DFT results

monoclinic Sc6PdP2Se3 (C2/m) was studied in DFT-r2SCAN, where its imaginary part of the interband dielectric function at 0.5 eV equals 49, its imaginary part of the interband dielectric function at 0.75 eV equals 34, its imaginary part of the interband dielectric function at 1 eV equals 21, its imaginary part of the interband dielectric function at 1.25 eV equals 11, its imaginary part of the interband dielectric function at 1.5 eV equals 6.7 and its imaginary part of the interband dielectric function at 2 eV equals 5.7.
rhombohedral Sr2Ag12In5 (R-3m) was studied in DFT-r2SCAN, where its imaginary part of the interband dielectric function at 0.5 eV equals 115, its imaginary part of the interband dielectric function at 0.75 eV equals 92, its imaginary part of the interband dielectric function at 1 eV equals 69, its imaginary part of the interband dielectric function at 1.25 eV equals 39, its imaginary part of the interband dielectric function at 1.5 eV equals 26 and its imaginary part of the interband dielectric function at 2 eV equals 11.
Within DFT-r2SCAN, orthorhombic Mg2Au8Ge (Immm) is found to have an imaginary part of the interband dielectric function at 3 eV of 7.9 and an imaginary part of the interband dielectric function at 5 eV of 4.8.
Within DFT-r2SCAN, monoclinic HfCu3Zn (P2_1/m) is found to have an imaginary part of the interband dielectric function at 0.5 eV of 91, an imaginary part of the interband dielectric function at 0.75 eV of 61, an imaginary part of the interband dielectric function at 1 eV of 39, an imaginary part of the interband dielectric function at 1.25 eV of 34, an imaginary part of the interband dielectric function at 1.5 eV of 28 and an imaginary part of the interband dielectric function at 2 eV of 17.
L21 SmAg2In was studied in DFT-r2SCAN, where its imaginary part of the interband dielectric function at 3 eV equals 12 and its imaginary part of the interband dielectric function at 5 eV equals 7.7.
Within DFT-r2SCAN, cubic Li3Pd (Fm-3m) is found to have an imaginary part of the interband dielectric function at 0.5 eV of 38, an imaginary part of the interband dielectric function at 0.75 eV of 30, an imaginary part of the interband dielectric function at 1 eV of 25, an imaginary part of the interband dielectric function at 1.25 eV of 15, an imaginary part of the interband dielectric function at 1.5 eV of 11 and an imaginary part of the interband dielectric function at 2 eV of 8.1.
Within DFT-r2SCAN, orthorhombic Sc6RhZn5 (Cmmm) is found to have an imaginary part of the interband dielectric function at 3 eV of 11 and an imaginary part of the interband dielectric function at 5 eV of 8.7.
tetragonal Cs2RbAg2F7 (I4/mmm) was studied in DFT-r2SCAN, where its imaginary part of the interband dielectric function at 0.5 eV equals 6.3, its imaginary part of the interband dielectric function at 0.75 eV equals 15, its imaginary part of the interband dielectric function at 1 eV equals 6.9, its imaginary part of the interband dielectric function at 1.25 eV equals 3.1, its imaginary part of the interband dielectric function at 1.5 eV equals 0.97 and its imaginary part of the interband dielectric function at 2 eV equals 0.37.
Within DFT-r2SCAN, NdCoGe3 (I4mm) is found to have an imaginary part of the interband dielectric function at 0.5 eV of 34, an imaginary part of the interband dielectric function at 0.75 eV of 42, an imaginary part of the interband dielectric function at 1 eV of 22, an imaginary part of the interband dielectric function at 1.25 eV of 32, an imaginary part of the interband dielectric function at 1.5 eV of 40 and an imaginary part of the interband dielectric function at 2 eV of 28.
Within DFT-r2SCAN, orthorhombic LaPdIn4 (Cmcm) is found to have an imaginary part of the interband dielectric function at 0.5 eV of 88, an imaginary part of the interband dielectric function at 0.75 eV of 53, an imaginary part of the interband dielectric function at 1 eV of 41, an imaginary part of the interband dielectric function at 1.25 eV of 38, an imaginary part of the interband dielectric function at 1.5 eV of 36 and an imaginary part of the interband dielectric function at 2 eV of 21.
orthorhombic TbWC2 (Pnma) was studied in DFT-r2SCAN, where its imaginary part of the interband dielectric function at 3 eV equals 14 and its imaginary part of the interband dielectric function at 5 eV equals 9.3.
Within DFT-r2SCAN, orthorhombic ordered In0.5Ga1.5Sn (Cmcm) is found to have an imaginary part of the interband dielectric function at 0.5 eV of 116, an imaginary part of the interband dielectric function at 0.75 eV of 79, an imaginary part of the interband dielectric function at 1 eV of 65, an imaginary part of the interband dielectric function at 1.25 eV of 38, an imaginary part of the interband dielectric function at 1.5 eV of 26 and an imaginary part of the interband dielectric function at 2 eV of 21.
LaHoPdTe3 (P21/m) was studied in r2SCAN+rVV10, where its imaginary part of the interband dielectric function at 0.5 eV equals 1.8, its imaginary part of the interband dielectric function at 0.75 eV equals 2.3, its imaginary part of the interband dielectric function at 1 eV equals 2.4, its imaginary part of the interband dielectric function at 1.25 eV equals 3.5, its imaginary part of the interband dielectric function at 1.5 eV equals 3.9 and its imaginary part of the interband dielectric function at 2 eV equals 8.1.
Within DFT-r2SCAN, Ba5Pd2Zn5 (C2/m) is found to have an imaginary part of the interband dielectric function at 3 eV of 6.0 and an imaginary part of the interband dielectric function at 5 eV of 3.2.
Within DFT-r2SCAN, cubic VRuIrGa (F-43m) is found to have an imaginary part of the interband dielectric function at 0.5 eV of 23, an imaginary part of the interband dielectric function at 0.75 eV of 19, an imaginary part of the interband dielectric function at 1 eV of 15, an imaginary part of the interband dielectric function at 1.25 eV of 15, an imaginary part of the interband dielectric function at 1.5 eV of 23 and an imaginary part of the interband dielectric function at 2 eV of 32.
Within DFT-r2SCAN, LaNi3Au2 (P6/mmm) is found to have an imaginary part of the interband dielectric function at 3 eV of 12 and an imaginary part of the interband dielectric function at 5 eV of 5.6.
Within r2SCAN+rVV10, monoclinic Ba2Sn3Bi2 (C2/m) is found to have an imaginary part of the interband dielectric function at 0.5 eV of 55, an imaginary part of the interband dielectric function at 0.75 eV of 45, an imaginary part of the interband dielectric function at 1 eV of 34, an imaginary part of the interband dielectric function at 1.25 eV of 26, an imaginary part of the interband dielectric function at 1.5 eV of 23 and an imaginary part of the interband dielectric function at 2 eV of 19.
Within r2SCAN+rVV10, tetragonal Ba4BiP (P4/mmm) is found to have an imaginary part of the interband dielectric function at 0.5 eV of 12, an imaginary part of the interband dielectric function at 0.75 eV of 3.5, an imaginary part of the interband dielectric function at 1 eV of 2.9, an imaginary part of the interband dielectric function at 1.25 eV of 2.5, an imaginary part of the interband dielectric function at 1.5 eV of 4.3 and an imaginary part of the interband dielectric function at 2 eV of 4.1.
tetragonal Y4SbTe7 (P-4m2) was studied in r2SCAN+rVV10, where its imaginary part of the interband dielectric function at 3 eV equals 12 and its imaginary part of the interband dielectric function at 5 eV equals 12.
Within DFT-r2SCAN, orthorhombic La2Rh (Pnma) is found to have an imaginary part of the interband dielectric function at 0.5 eV of 63, an imaginary part of the interband dielectric function at 0.75 eV of 39, an imaginary part of the interband dielectric function at 1 eV of 32, an imaginary part of the interband dielectric function at 1.25 eV of 25, an imaginary part of the interband dielectric function at 1.5 eV of 21 and an imaginary part of the interband dielectric function at 2 eV of 20.
Within DFT-r2SCAN, tetragonal Pd12AuSn3 (P4/mmm) is found to have an imaginary part of the interband dielectric function at 3 eV of 11 and an imaginary part of the interband dielectric function at 5 eV of 5.6.
rhombohedral Rh3PtZn4 (R-3m) was studied in DFT-r2SCAN, where its imaginary part of the interband dielectric function at 3 eV equals 11 and its imaginary part of the interband dielectric function at 5 eV equals 4.8.
rhombohedral Ca4Au2Ge (R-3m) was studied in DFT-r2SCAN, where its imaginary part of the interband dielectric function at 3 eV equals 4.8 and its imaginary part of the interband dielectric function at 5 eV equals 3.9.
Within DFT-r2SCAN, cubic ErPt4In (F-43m) is found to have an imaginary part of the interband dielectric function at 3 eV of 16 and an imaginary part of the interband dielectric function at 5 eV of 7.5.